| Crystal | Space group | Functional | Field gradient Vzz (S) [×10²¹ V/m²] | Field gradient's asymmetry (S) | Quadrupole coupling size (S) [MHz] | Highest NQR line (S) [MHz] |
|---|---|---|---|---|---|---|
| Mn2 P1 S6 | P-31m | r2SCAN+rVV10 | 7.32 | 0.59 | 12.3 | 6.50 |